{"compound": "Se3 Y2", "space_group": "Ia-3, no. 206", "system": "carriers: holes", "method": "HSE06 with spin-orbit coupling where it matters, at 300 K", "density-of-states mass of the holes in HSE06 [mₑ]": 1.38}
{"compound": "As3 Cd3 Ga2 In1 S3", "space_group": "Pmm2, no. 25", "system": "carriers: holes", "method": "HSE06 with spin-orbit coupling where it matters, at 300 K", "density-of-states mass of the holes in HSE06 [mₑ]": 0.78}